With DFT (r2SCAN), we obtain for Ca2RhCuSn4 [Amm2] a reflectivity for light of wavelength 450 nm of 50 %, a reflectivity for light of wavelength 550 nm of 50 %, a reflectivity for light of wavelength 633 nm of 49 % and a reflectivity for light of wavelength 650 nm of 49 %.
With DFT (r2SCAN), we obtain for La2ScAg2 [P4/mbm] a reflectivity for light of wavelength 450 nm of 44 %, a reflectivity for light of wavelength 550 nm of 49 %, a reflectivity for light of wavelength 633 nm of 55 % and a reflectivity for light of wavelength 650 nm of 57 %.
With DFT (r2SCAN), we obtain for Hf6ZrAl [Amm2] a reflectivity for light of wavelength 450 nm of 51 %, a reflectivity for light of wavelength 550 nm of 61 %, a reflectivity for light of wavelength 633 nm of 61 % and a reflectivity for light of wavelength 650 nm of 62 %.
With DFT (r2SCAN), we obtain for Ce2SnO2 [I4/mmm] a reflectivity for light of wavelength 450 nm of 17 %, a reflectivity for light of wavelength 550 nm of 45 %, a reflectivity for light of wavelength 633 nm of 42 % and a reflectivity for light of wavelength 650 nm of 41 %.